normal spinel MnGa2O4 by PBE+U => cell volume V 632.2 Å³, number of formula units Z 8
SrTiSn3 (P63/mmc) by DFT-r2SCAN => cell volume V 265.5 Å³, number of formula units Z 2
triclinic Co3MnF12 (P-1, No. 2) by DFT-HSE06 => cell volume V (Z = 1) 208.3 Å³, volume per atom 13.02 Å³
hexagonal antiperovskite NaBa3N by PET-OMat-S (machine-learned potential) => cell volume V 436.6 Å³, number of atoms in the cell 10
Fe2Pt3Pd3 (P4mm) by EAM (force field) => cell volume V (Z = 1) 111.1 Å³, volume per atom 13.88 Å³
trigonal In5AlP4As2 (P3m1, No. 156) by SevenNet-0+D3(BJ) (machine-learned potential) => cell volume V 305.2 Å³, number of formula units Z 1
TaP2 (P6/mmm) by MS1 => cell volume V 43.35 Å³, number of formula units Z 1, volume per atom 14.45 Å³
InHf2ZrS6 (R-3) by r2SCAN+rVV10 => cell volume V (hexagonal axes) 777.6 Å³, number of formula units Z 3
orthorhombic HfWTi2Si4 (Pmm2, No. 25) by SevenNet-l3i5 (machine-learned potential) => cell volume V 125.9 Å³, number of formula units Z 1
monoclinic SrMg5Te6 (C2/m, No. 12) by DFT-r2SCAN => cell volume V 676.5 Å³, number of formula units Z 2
V2CAs MAX phase by DFT (LDA) => cell volume V (Z = 2) 90.08 Å³, volume per atom 11.26 Å³
monoclinic LiCdI3 (Pm, No. 6) by r2SCAN+rVV10 => cell volume V 348.7 Å³, number of formula units Z 2
orthorhombic NaCa5Nb6O19 (Cmc2_1, No. 36) by DFT-r2SCAN => cell volume V (Z = 4) 1557 Å³
orthorhombic In2Ga2P3As (Cmm2, No. 35) by MACE-MPA-0 (machine-learned potential) => cell volume V (16 atoms) 390.7 Å³
orthorhombic Ca2Pt2SiGe5 (Amm2, No. 38) by DFT-r2SCAN => cell volume V 388.4 Å³, number of atoms in the cell 20
monoclinic CoCu (C2/m, No. 12) by DFT-PBE => cell volume V (Z = 4) 91.53 Å³
Ge6O (P-31m) by DFT-HSE06 => cell volume V 121.4 Å³, number of atoms in the cell 7
tetragonal TaW2Mo2 (I4/mmm, No. 139) by r2SCAN+SOC => cell volume V 161.7 Å³, number of formula units Z 2, volume per atom 16.17 Å³
Hg4SSe3 (Pmmm) by DFT-r2SCAN => cell volume V 183.8 Å³, number of atoms in the cell 8
Sn2SeBr2 (R-3m) by HSE06+D3 => cell volume V (hexagonal axes, Z = 3) 450.5 Å³
CuNiAl12 (R-3) by MACE-MPA-0 (machine-learned potential) => cell volume V (hexagonal axes) 644.8 Å³, number of formula units Z 3
tetragonal Sc2InAlN4 (P4mm, No. 99) by DFT-HSE06 => cell volume V 88.14 Å³, number of atoms in the cell 8
fcc Pd by vdW-DF2 => cell volume V (4 atoms) 68.32 Å³
Ag (I4/mmm) by DFT-PBEsol => cell volume V (2 atoms) 33.51 Å³
monoclinic Sr5CaO6 (C2/m, No. 12) by DFT-HSE06 => cell volume V (24 atoms) 399.9 Å³
tetragonal Li4Sr4Bi3Sb (I4mm, No. 107) by HSE12 => cell volume V 691.2 Å³, number of atoms in the cell 24
orthorhombic Ti6SnPb (Amm2, No. 38) by r2SCAN+rVV10 => cell volume V 286.7 Å³, number of formula units Z 2
orthorhombic SiGe (Pmma, No. 51) by DFT-PBE => cell volume V 87.93 Å³, number of atoms in the cell 4
Se (Pbam) by PBE+D3(BJ) => cell volume V (4 atoms) 92.18 Å³
rhombohedral GeZr3O8 (R-3m, No. 166) by DFT-PBEsol => cell volume V (hexagonal axes) 375.0 Å³, number of formula units Z 3
tetragonal FePd2PtNi4 (P4mm, No. 99) by EAM (force field) => cell volume V 98.71 Å³, number of formula units Z 1
monoclinic Ag2HgGeTe3S (Cm, No. 8) by r2SCAN+rVV10 => cell volume V (Z = 2) 464.2 Å³